Calculated properties

[DFT (r2SCAN)] BiCu3S4 [No. 31], (010)-oriented surface (remark: on (010), next to Cu and S): r2SCAN activation energy for H2 dissociation from the gas phase = 0.817 eV, ETS(H2 dissociation, r²SCAN) = 0.82 eV
[DFT (r2SCAN)] Rh3SbTe2 [No. 63], (100)-oriented surface (remark: on (100), next to Rh): r2SCAN activation energy for H2 dissociation from the gas phase = 0.09 eV, ETS(H2 dissociation, r²SCAN) = 0.09 eV, r2SCAN final-state (FS) energy of H2 split into neighbouring adsorbates = -0.28 eV